Computed values

Task: estimate the r2SCAN result for CaGe2As2 in P4_2mc.
Answer: volume of the conventional unit cell 481.8 Å³, number of formula units Z 4 and volume per atom 24.09 Å³

Q: What does r2SCAN give for NaFeHfTe4 in Cm (remark: doubtful)?
A: The volume of the conventional unit cell is 402.2 Å³ and the number of atoms in the cell is 14.

Task: estimate the GFN1-xTB (tight binding) result for Al2GaBAs4 in P-42m.
Answer: volume of the conventional unit cell (8 atoms) 158.5 Å³

Q: What does r2SCAN+rVV10 give for Sr2CuAs2 in C2/m?
A: The volume of the conventional unit cell (20 atoms) is 493.0 Å³.

Q: What does r2SCAN+D3(BJ) give for Cd2AsPSe6 in R3?
A: The volume of the conventional unit cell (hexagonal axes) is 758.4 Å³ and the number of atoms in the cell is 30.

Task: estimate the r2SCAN result for MgNi2F6 in P42/mnm.
Answer: volume of the conventional unit cell 197.8 Å³ and number of atoms in the cell 18

Task: estimate the SevenNet-l3i5 (machine-learned potential) result for Sb2O2S in C2/c (remark: doubtful: it relaxed to a cell whose proportions differ from the given one's by over 8%).
Answer: volume of the conventional unit cell (Z = 4) 424.3 Å³

Q: What does r2SCAN give for Sc2GaAlN4 in P4mm?
A: The volume of the conventional unit cell is 82.32 Å³, the number of formula units Z is 1 and the volume per atom is 10.29 Å³.

Task: estimate the rev-vdW-DF2 result for antiferroelectric potassium cyanide.
Answer: volume of the conventional unit cell (Z = 2) 133.4 Å³

Q: What does LDA give for SnMoS4 in P2/m?
A: The volume of the conventional unit cell is 115.5 Å³ and the number of formula units Z is 1.

Q: What does r2SCAN give for copper chromium diselenide (CuCrSe2) in R3m?
A: The volume of the conventional unit cell (hexagonal axes, 12 atoms) is 229.1 Å³.

Q: What does PBEsol give for Co4Cu3PtNi6 in P1?
A: The volume of the conventional unit cell (Z = 1) is 153.6 Å³.

Task: estimate the r2SCAN+rVV10 result for Ti5Bi in Cmmm.
Answer: volume of the conventional unit cell 220.7 Å³, number of atoms in the cell 12 and volume per atom 18.39 Å³

Q: What does r2SCAN+rVV10 give for C20H20Cl4I2N4 in P-1?
A: The volume of the conventional unit cell (50 atoms) is 569.5 Å³.

Q: What does PBEsol give for RuCuAl in F-43m?
A: The volume of the conventional unit cell (12 atoms) is 176.5 Å³.

Task: estimate the r2SCAN result for InAlO3 in Pm-3m.
Answer: volume of the conventional unit cell 49.29 Å³ and number of formula units Z 1

Task: estimate the PET-OMat-S (machine-learned potential) result for B3 titanium nitride.
Answer: volume of the conventional unit cell 97.42 Å³ and number of atoms in the cell 8

Task: estimate the r2SCAN+U result for AcCrO4 in I4_1/amd.
Answer: volume of the conventional unit cell (24 atoms) 386.4 Å³ and volume per atom 16.10 Å³

Task: estimate the PBEsol result for Hf3Pt2Au in P4/mmm.
Answer: volume of the conventional unit cell (6 atoms) 109.3 Å³

Q: What does r2SCAN+rVV10 give for Li3TaS4 in P-43m?
A: The volume of the conventional unit cell is 216.0 Å³ and the number of atoms in the cell is 8.

Task: estimate the PET-OMAD-S (machine-learned potential) result for ordered Al0.75In0.25P0.25As0.75 in Pmm2.
Answer: volume of the conventional unit cell 187.6 Å³ and number of atoms in the cell 8

Task: estimate the r2SCAN result for La6UO12 in R-3.
Answer: volume of the conventional unit cell (hexagonal axes) 950.2 Å³ and number of atoms in the cell 57

Q: What does SevenNet-l3i5 (machine-learned potential) give for Ti3ReNi2 in P4/mmm (remark: doubtful: it relaxed to a cell whose proportions differ from the given one's by over 8%)?
A: The volume of the conventional unit cell is 84.75 Å³ and the number of atoms in the cell is 6.

Q: What does HSE06 give for ordered Cu2HgSi0.5Ge0.5S4 in Pm?
A: The volume of the conventional unit cell is 318.1 Å³ and the number of atoms in the cell is 16.

Q: What does MACE-MPA-0 (machine-learned potential) give for CoSi in Pnma?
A: The volume of the conventional unit cell (Z = 4) is 92.67 Å³.

Task: estimate the r2SCAN result for Y2Pd2Ga in Immm.
Answer: volume of the conventional unit cell 206.6 Å³ and number of formula units Z 2

Task: estimate the r2SCAN+D3(BJ) result for C26H18Se2 in P-1.
Answer: volume of the conventional unit cell 956.1 Å³ and number of formula units Z 2

Q: What does PET-OMat-S (machine-learned potential) give for Cu3SbS4 in Fmm2?
A: The volume of the conventional unit cell (32 atoms) is 634.9 Å³.

Task: estimate the PBEsol result for CaRhBi in Pnma.
Answer: volume of the conventional unit cell (Z = 4) 270.1 Å³

Task: estimate the r2SCAN result for Pt2CuAl in Cmmm.
Answer: volume of the conventional unit cell (Z = 2) 110.4 Å³

Q: What does PBEsol give for Al2Ga2N3As in Cm?
A: The volume of the conventional unit cell (16 atoms) is 213.4 Å³ and the volume per atom is 13.34 Å³.

Q: What does PBEsol give for TiHg in P4/mmm?
A: The volume of the conventional unit cell (2 atoms) is 35.77 Å³.